Computed values

Bi5MnPr3 [P63/mcm]
functional: r2SCAN+rVV10
ρλ along the worst axis: 53.6 ×10⁻¹⁶ Ω m²
spin polarisation of the current: -30 %

Mg2MnPd6 [P42/mnm]
functional: DFT-r2SCAN
ρλ along the worst axis: 18.5 ×10⁻¹⁶ Ω m²
spin polarisation of the current: 2 %

CuAg2SbTe4 [I-42m]
functional: r2SCAN+rVV10
ρλ along the worst axis: 70.1 ×10⁻¹⁶ Ω m²

Y3PtAg2In3 [P-62m]
functional: DFT-r2SCAN
ρλ along the worst axis: 39.5 ×10⁻¹⁶ Ω m²

SnInNi2 [Pmm2]
functional: DFT-r2SCAN
ρλ along the worst axis: 23.3 ×10⁻¹⁶ Ω m²

Bi2ZnSr6 [P-62m]
functional: r2SCAN+rVV10
ρλ along the worst axis: 86.3 ×10⁻¹⁶ Ω m²
spin polarisation of the current: 24 %

HfAlSi [Cmcm]
functional: DFT-r2SCAN
ρλ along the worst axis: 16.1 ×10⁻¹⁶ Ω m²

La3BiN [P63/mmc]
functional: r2SCAN+rVV10
ρλ along the worst axis: 26.1 ×10⁻¹⁶ Ω m²
spin polarisation of the current: -9 %

Mg4In7Al [P-3m1]
functional: DFT-r2SCAN
ρλ along the worst axis: 17.2 ×10⁻¹⁶ Ω m²

Bi4As3S [Pm]
functional: r2SCAN+rVV10
ρλ along the worst axis: 30.8 ×10⁻¹⁶ Ω m²

Au2Mg2SbAs [Pm]
functional: DFT-r2SCAN
ρλ along the worst axis: 60.5 ×10⁻¹⁶ Ω m²

MnAg3Cl2F6 [C2/m]
functional: r2SCAN+U
ρλ along the worst axis: 133 ×10⁻¹⁶ Ω m²

V3Rh5 [Amm2]
functional: DFT-r2SCAN
ρλ along the worst axis: 22.1 ×10⁻¹⁶ Ω m²

TaNbSi2As2 [P4mm]
functional: DFT-r2SCAN
ρλ along the worst axis: 38.5 ×10⁻¹⁶ Ω m²

ScHfRu2 [P4/mmm]
functional: DFT-r2SCAN
ρλ along the worst axis: 11.4 ×10⁻¹⁶ Ω m²

GaPt2MgCa [I-4m2]
functional: DFT-r2SCAN
ρλ along the worst axis: 14.4 ×10⁻¹⁶ Ω m²

SnFe2Sr3O9 [P-3m1]
functional: r2SCAN+U
ρλ along the worst axis: 97.8 ×10⁻¹⁶ Ω m²
spin polarisation of the current: 99 %

Mo2Al8Si [C2/m]
functional: DFT-r2SCAN
ρλ along the worst axis: 27.8 ×10⁻¹⁶ Ω m²

InZn3Sr [I4mm]
functional: DFT-r2SCAN
ρλ along the worst axis: 14.3 ×10⁻¹⁶ Ω m²

Pt2PdCa2 [Immm]
functional: DFT-r2SCAN
ρλ along the worst axis: 41.6 ×10⁻¹⁶ Ω m²

Pd3Ni2 [C2/c]
functional: DFT-r2SCAN
ρλ along the worst axis: 11.4 ×10⁻¹⁶ Ω m²
spin polarisation of the current: 47 %

Ru3Mn8Ta [P3m1]
functional: DFT-r2SCAN
ρλ along the worst axis: 74.6 ×10⁻¹⁶ Ω m²

Y2PdAu [P4/mmm]
functional: DFT-r2SCAN
ρλ along the worst axis: 10.1 ×10⁻¹⁶ Ω m²

Ga4Rh3Mn [P4/mmm]
functional: DFT-r2SCAN
ρλ along the worst axis: 20.4 ×10⁻¹⁶ Ω m²
spin polarisation of the current: 20 %